DFT results

Q: What does r2SCAN+rVV10 give for C32H26CoF6N2O6 [No. 2]?
A: The electron effective mass m_e* at 11° to [1−10] is 25 m₀.

Q: What does derived from AMSET without the carriers' screening of phonons (r2SCAN's bands fitted to HSE06's, with spin-orbit coupling), and from the phonons' Boltzmann equation (r2SCAN+rVV10) give for NaPt2Se3 [P63mc]?
A: The ZT_max (n-type, T = 900 K, κ_ph scaled from 300 K) is 1.519.

Task: estimate the r²SCAN result for chalcopyrite zinc silicon arsenide.
Answer: pressure coefficient of the highest-frequency mode 6.0 cm-1/GPa, Grüneisen parameter γ_i of the highest-wavenumber mode 1.18, lowest Grüneisen parameter among modes from 50 cm-1 upward -0.9 and bulk modulus B 77 GPa

Task: estimate the r2SCAN+U+rVV10 result for vanadyl hydroxide [No. 15].
Answer: rigidity modulus 49.0 GPa, E-modulus 122 GPa, Poisson's ratio (μ) 0.25, mass density 3.35 g/cm³, modulus of hydrostatic compression 77.1 GPa and universal anisotropy factor A_U 1.1
In experiments on it, the density is 3.24 g/cm³ (duttonite).

Task: estimate the r²SCAN result for the neutral Si vacancy in dicobalt silicide [No. 62] (Si-rich).
Answer: unrelaxed E_form 3.28 eV and variation of the total magnetic moment 4.5 μ_B

Q: What does HSE06 give for Y2AgAuTe [No. 187] (at 1.5 GPa)?
A: The calculated band gap is 0.00 eV.

Q: What does r2SCAN+rVV10 give for monolayer WSSe (S side down) on PdTe2?
A: The unrelaxed work of adhesion is 0.283 J/m², the monolayer–substrate separation is 3.44 angstrom, the contact work function is 4.80 eV and the vacuum level shift on adding the 2D layer is -0.683 eV.

Task: estimate the HSE03 result for Nb2Ni3Co [R-3m].
Answer: lowest q = 0 optical phonon frequency ν_opt (minus sign if imaginary) 22.63 cm-1